{"compound": "FeCo3Ni3B3", "space_group": "P63mc", "method": "DFT (r2SCAN)", "unit cell volume [Å³]": 181.4, "number of formula units Z": 2}
{"compound": "Ta2MoO8", "space_group": "Cmmm", "method": "DFT-PBE", "unit cell volume (22 atoms) [Å³]": 309.7}
{"compound": "NaTiS2", "space_group": "P-3m1", "method": "hybrid DFT (HSE06)", "unit cell volume (Z = 1) [Å³]": 71.48}
{"compound": "HfPdCu", "space_group": "I4mm", "method": "PET-MAD-S 1.6 (machine-learned potential)", "unit cell volume [Å³]": 95.77, "number of formula units Z": 2}
{"compound": "Re3Fe", "space_group": "P63/mmc", "method": "PET-OMat-S (machine-learned potential)", "unit cell volume (8 atoms) [Å³]": 111.6, "volume per atom [Å³]": 13.95}
{"compound": "GeSiO4", "space_group": "Cmmm", "method": "hybrid DFT (HSE06)", "unit cell volume [Å³]": 101.9, "number of formula units Z": 2}
{"compound": "PdAl2Si2", "space_group": "P-3m1", "method": "DFT (LDA)", "unit cell volume (Z = 1) [Å³]": 83.05}
{"compound": "NaAg3ZrS4", "space_group": "P-43m", "method": "hybrid DFT (HSE06)", "unit cell volume [Å³]": 232.7, "number of atoms in the cell": 9}
{"compound": "NaTl3(SeO4)2", "space_group": "P-3m1", "method": "DFT (r2SCAN)", "unit cell volume (Z = 1) [Å³]": 238.4}
{"compound": "ScBi4Se7", "space_group": "P-3m1", "method": "rVV10", "unit cell volume (12 atoms) [Å³]": 347.6}
{"compound": "BaAuSi3", "space_group": "I4mm", "method": "optB88-vdW", "unit cell volume [Å³]": 214.5, "number of atoms in the cell": 10}
{"compound": "TiZnBi", "space_group": "I4/mmm", "method": "DFT-PBEsol", "unit cell volume [Å³]": 237.5, "number of formula units Z": 4}
{"compound": "V3B2", "space_group": "P4/mbm", "method": "DFT (r2SCAN)", "unit cell volume [Å³]": 97.70, "number of formula units Z": 2, "volume per atom [Å³]": 9.770}
{"compound": "LuPtP", "space_group": "P-6m2", "method": "DFT (r2SCAN)", "unit cell volume [Å³]": 54.47, "number of formula units Z": 1, "volume per atom [Å³]": 18.16}
{"compound": "Ta4Ge2C", "space_group": "Pbam", "method": "DFT (r2SCAN)", "unit cell volume [Å³]": 219.0, "number of formula units Z": 2, "volume per atom [Å³]": 15.64}
{"compound": "KYCu10", "space_group": "P6/mmm", "method": "DFT-PBEsol", "unit cell volume (12 atoms) [Å³]": 176.6, "volume per atom [Å³]": 14.72}